Calculations on ordered ScFeSi0.75Ge0.25 (Pm, #6) with GGA-PBEsol yield a volume of the unit cell of 172.8 Å³, a number of atoms in the cell of 12 and a volume per atom of 14.40 Å³.

With r²SCAN, we obtain for KGd3MgHfO8 (P-421m) a unit cell volume of 777.8 Å³, a number of formula units Z of 4 and a volume per atom of 13.89 Å³.